formula & symmetry & theory & remark & result & experiment \\
\hline
orthorhombic Ni$_{2}$FeO$_{2}$(BO$_{3}$) & #55 & r2SCAN+U & - & largest atomic moment 3.96 μB; magnetisation 0.41 T; lead of parallel spins over the best other order -46 meV per magnetic atom & - \\
tetragonal CoRuO$_{4}$ & #109 & DFT-r2SCAN & the magnetic order is undecided & largest atomic moment 0.29 μB; magnetisation 0.16 T; size of the spin polarisation at Fermi level 5 %; lead of parallel spins over the best other order 0.0 meV per magnetic atom & - \\
orthorhombic KNiO$_{2}$ & #59 & r2SCAN+U & - & largest atomic moment 1.78 μB; magnetisation 0.00 T; lead of parallel spins over the best other order -129 meV per magnetic atom & - \\
hexagonal HfVInC & #187 & DFT-r2SCAN & - & largest atomic moment 0.75 μB; magnetisation 0.00 T; size of the spin polarisation at Fermi level 0.0 %; lead of parallel spins over the best other order -15 meV per magnetic atom & - \\
G-phase Sc$_{6}$Ni$_{16}$Ge$_{7}$ & - & DFT-r2SCAN & the magnetic order is undecided & largest atomic moment 0.04 μB; magnetisation 0.03 T; size of the spin polarisation at Fermi level 1 %; lead of parallel spins over the best other order 3 meV per magnetic atom & - \\
monoclinic NiRhF$_{4}$ & #12 & r2SCAN+U & - & largest atomic moment 1.72 μB; magnetisation 0.00 T; lead of parallel spins over the best other order -17 meV per magnetic atom & - \\
MgNiO2 & P4/mmm & DFT-PBE & - & largest atomic moment 1.35 μB; magnetisation 0.00 T; lead of parallel spins over the best other order -306 meV per magnetic atom & - \\
MnPt & I41/amd & DFT-r2SCAN & - & largest atomic moment 4.01 μB; magnetisation 0.00 T; size of the spin polarisation at Fermi level 0.0 %; lead of parallel spins over the best other order -196 meV per magnetic atom & MnPt (P4/mmm): ordered moment = 4.3 μB (for Mn, atomically ordered) \\
monoclinic Bi$_{2}$CrS$_{4}$Cl & #12 & r2SCAN+rVV10 & - & largest atomic moment 2.79 μB; magnetisation 0.00 T; lead of parallel spins over the best other order -4 meV per magnetic atom & - \\
rhombohedral Ce$_{3}$Np$_{2}$O$_{10}$ & #166 & DFT-r2SCAN & the magnetic order is undecided & largest atomic moment 2.59 μB; magnetisation 0.35 T; lead of parallel spins over the best other order 0.0 meV per magnetic atom & - \\
rhombohedral PtRh$_{2}$O$_{4}$ & #166 & r2SCAN+rVV10 & - & largest atomic moment 0.20 μB; magnetisation 0.00 T; size of the spin polarisation at Fermi level 0.0 %; lead of parallel spins over the best other order -5 meV per magnetic atom & - \\
monoclinic MnCrF$_{4}$ & #12 & DFT-r2SCAN & - & largest atomic moment 4.18 μB; magnetisation 0.15 T; lead of parallel spins over the best other order -14 meV per magnetic atom & - \\